Compound & Symmetry & Theory & Remark & Result \\
\hline
MnIn$_{2}$ & P4/mmm & HSE06 & - & volume of the conventional unit cell 72.23 Å³; number of formula units Z 1; volume per atom 24.08 Å³ \\
Mg$_{8}$Au$_{3}$Sn$_{2}$ & Cmmm & r2SCAN & - & cell volume (26 atoms) 579.1 Å³ \\
Ti$_{2}$TaRuO$_{8}$ & Immm & MACE-MPA-0 (machine-learned potential) & - & cell volume V 267.8 Å³; number of atoms in the cell 24; volume per atom 11.16 Å³ \\
cubic RbCdF$_{3}$ & Pm$\bar{3}$m & r2SCAN & - & unit cell volume (5 atoms) 86.81 Å³; volume per atom 17.36 Å³ \\
ThMgH$_{6}$ & R$\bar{3}$m & r2SCAN+rVV10 & - & unit cell volume (hexagonal axes) 228.0 Å³; number of atoms in the cell 24 \\
Mg$_{2}$Co$_{2}$OF$_{6}$ & Fd$\bar{3}$m & PBE+U & - & unit-cell volume 1012 Å³; number of formula units Z 8; volume per atom 11.50 Å³ \\
Mg$_{4}$HfSnO$_{8}$ & P2/m & PBEsol & - & volume of the unit cell 156.5 Å³; number of atoms in the cell 14 \\
W$_{2}$CO$_{2}$ & P$\bar{6}$m2 & r2SCAN & - & cell volume 174.3 Å³; number of formula units Z 3; volume per atom 11.62 Å³ \\
LaCuOS & P4/nmm & HSE06 & - & volume of the conventional unit cell 135.8 Å³; number of formula units Z 2 \\
Ag$_{2}$HBr & P4/nmm & PET-MAD-S 1.6 (machine-learned potential) & doubtful: it relaxed to a cell whose proportions differ from the given one's by over 8% & volume of the conventional unit cell 143.6 Å³; number of atoms in the cell 8; volume per atom 17.95 Å³ \\
W$_{5}$Mn & Cmmm & HSE06 & doubtful & unit cell volume (12 atoms) 186.4 Å³ \\
Li2SrGeSe4 & I-42m & CHGNet 0.3.0 (machine-learned potential) & - & cell volume V (Z = 2) 391.1 Å³ \\
FePt2Ni & Pmmm & PET-OMat-S (machine-learned potential) & - & conventional cell volume (Z = 1) 52.65 Å³ \\
Tl$_{3}$GaF$_{6}$ & Fm$\bar{3}$m & r2SCAN & - & cell volume 725.2 Å³; number of formula units Z 4 \\
Rb$_{3}$Zn$_{4}$As$_{4}$Br & Amm2 & r2SCAN & - & unit cell volume 1380 Å³; number of formula units Z 4 \\
Ba$_{2}$LaTaO$_{6}$ & Fm$\bar{3}$m & PBEsol & - & volume of the unit cell (40 atoms) 646.4 Å³; volume per atom 16.16 Å³ \\